Computed values

Task: estimate the HSE06 result for Nb 3d5/2 core-level photoemission in TiNbN₂ (titanium niobium nitride) [P4/mmm, no. 123].
Answer: binding energy below the Fermi energy 203.20 eV

Task: estimate the r²SCAN with HSE06 band edges result for a silicon substitutional on boron in Ba₂Ho(BO₃)₂Cl [P2₁/m, no. 11] (on the 2e position, fractional coordinates 0.62, 0.25, 0.27).
Answer: number of unpaired spins in charge state +1 0.00, number of unpaired spins in charge state 0 1 and number of unpaired spins in charge state -1 0.00

Q: What does r²SCAN give for chalcocyanite (copper sulphate)?
A: The G-modulus is 36.3 GPa, the E is 92.9 GPa, the negative ratio of transverse to axial strain is 0.28, the ρ is 3.89 g/cm³, the bulk modulus is 66.0 GPa and the universal anisotropy index (5G_V/GR + KV/KR − 6) is 0.50.
When it is measured, the density is 3.902 g/cm³ (chalcocyanite, synthetic, from X-ray cell).

Task: estimate the r²SCAN result for orthorhombic lanthanum rhodium oxide.
Answer: vibrational contribution to the free energy at 50 K 59 meV/atom, vibrational contribution to the free energy at 100 K 57 meV/atom, vibrational contribution to the free energy at 200 K 47 meV/atom, vibrational contribution to the free energy at 298 K 28 meV/atom, vibrational contribution to the free energy at 600 K -65 meV/atom and vibrational contribution to the free energy at 1000 K -246 meV/atom

Q: What does r²SCAN give for La₂ZnSi₃ (lanthanum zinc silicide) [P-6m2, no. 187]?
A: The plasma frequency is 2.88 eV, the vF,rms is 5.99 ×10⁵ m/s, the bulk resistivity × electron mean free path is 38.3 ×10⁻¹⁶ Ω m², the minimum unscreened plasma frequency is 1.77 eV, the maximum Drude plasma frequency is 3.30 eV and the ρλ along the most favorable axis is 30.2 ×10⁻¹⁶ Ω m².

Q: What does r²SCAN give for intermetallic Pd₂Pt₃Zn₂ [C2/m, no. 12]?
A: The imaginary part of the interband dielectric function at 3 eV is 11 and the imaginary part of the interband dielectric function at 5 eV is 5.5.

Task: estimate the r²SCAN result for Mg3RhPd2 [P4/mmm].
Answer: real part of the dielectric function at 633 nm -11 and imaginary part of the dielectric constant at a wavelength of 633 nm 13

Q: What does optB88-vdW give for TaS₂H [R3m, no. 160]?
A: The bulk modulus K is 61 GPa.

Task: estimate the r²SCAN result for Y₂FeNiC (yttrium iron nickel carbide) [P4/mmm, no. 123].
Answer: minimum iron–carbon bond distance d_min 1.83 Å, minimum yttrium–carbon bond distance d_min 2.45 Å and minimum yttrium–nickel bond distance d_min 3.06 Å

Task: estimate the TASK result for the (100) facet of La₂SnO₅ (lanthanum tin oxide) [Pbam, no. 55] (slab thickness = 9.8 Å).
Answer: calculated minimum direct band gap 3.641 eV

Task: estimate the rVV10 result for C4I4S3 [P-1].
Answer: E_form 0.06 eV per atom

Task: estimate the r²SCAN shifted to the HSE06 gap result for Cs₂RbAl₃F₁₂ (cesium rubidium aluminum fluoride) [R-3m, no. 166].
Answer: static refractive index n(0) 1.43, electronic dielectric constant 2.05, RI at 589 nm 1.44, birefringence Δn at long wavelengths 0.000, birefringence at 589 nm 0.000 and νd 110

Q: What does AM05 give for Al₇P₄SbAs₂ [P1, no. 1] (remark: doubtful: it includes the strain energy of another functional's geometry)?
A: The Al₇P₄Sb₃–Al₇P₄As₃ mixing energy (R3 endmembers as reference) is 4.526 meV/atom.

Q: What does r²SCAN give for intermetallic Sc₁₂Cu₅In [Immm, no. 71]?
A: The elastic stiffness constant C44 is 46.4 GPa, the elastic stiffness constant C55 is 38.3 GPa and the elastic stiffness constant C66 is 39.5 GPa.

Q: What does r²SCAN with HSE06 band edges give for an aluminum substitutional on zinc in B4 zinc monoxide (optimal growth conditions for forming the defect) (remark: further charges may be stable)?
A: The formation energy for EF in the middle of the band gap is -1.07 eV.

Q: What does r²SCAN+rVV10 give for cubic CdF₂(110) grown on cubic Y₂O₃(110)?
A: The work of separation per unit area is 2.24 J/m², the shortest distance across the interface is 2.16 Å and the interface dipole is 0.770 eV.